First-principles data

Q: What does r2SCAN give for VNb2TaC4 in Pmmm?
A: The unit cell volume (Z = 1) is 85.78 Å³ and the volume per atom is 10.72 Å³.